[r²SCAN] HgPb [P63/mmc, No. 194]: cell volume (Z = 2) = 112.7 Å³
[AM05] wurtzite gallium(III) phosphide [P63mc, No. 186]: unit cell volume = 81.99 Å³, number of formula units Z = 2
[r²SCAN] As2BaIn2O7 [R32, No. 155]: unit cell volume (hexagonal axes, 36 atoms) = 724.3 Å³
[PBE0] rocksalt silver(I) chloride: unit-cell volume = 175.7 Å³, number of atoms in the cell = 8
[r²SCAN+SOC] GaPdY2 [P4/mmm, No. 123]: volume of the unit cell = 88.46 Å³, number of atoms in the cell = 4, volume per atom = 22.12 Å³
[SevenNet-l3i5 (machine-learned potential)] Bi2ClO4Tm [P4/mmm, No. 123]: volume of the conventional unit cell (8 atoms) = 135.5 Å³
[GGA-PBEsol] InAl2P3 [I-4m2]: unit cell volume (12 atoms) = 263.7 Å³, volume per atom = 21.98 Å³
[r²SCAN] Hg6Si2O7 [C2/m]: unit-cell volume = 512.1 Å³, number of atoms in the cell = 30, volume per atom = 17.07 Å³
[LDA] As2LaPZn3 [P-6m2, No. 187]: unit cell volume (Z = 1) = 187.2 Å³
[r²SCAN+U] Mn2FeSbO6 [P21/c]: unit-cell volume = 216.6 Å³, number of atoms in the cell = 20
[r²SCAN+rVV10] Ir2O7V [P21/c, No. 14]: unit cell volume (Z = 4) = 434.0 Å³
[LDA+U] LaYCu2O4 [P-3m1]: volume of the unit cell = 128.7 Å³, number of atoms in the cell = 8
[r²SCAN] Be4CuTi [Cmmm, No. 65]: volume of the unit cell = 120.5 Å³, number of atoms in the cell = 12
[GGA-PBEsol] Al4Ce [I4/mmm, No. 139]: unit cell volume = 198.6 Å³, number of atoms in the cell = 10
[MACE-MPA-0 (machine-learned potential)] Ca2BiNbO6 [P4/mmm]: volume of the conventional unit cell (10 atoms) = 151.7 Å³
[optPBE-vdW] FeNiPt2 [Cmmm, No. 65]: unit cell volume (Z = 2) = 111.4 Å³, volume per atom = 13.92 Å³